1. CaCoCrWSe6 (space group P1): DFT-r2SCAN (remark: the magnetic order is undecided) total magnetic moment 1.0 μB per formula unit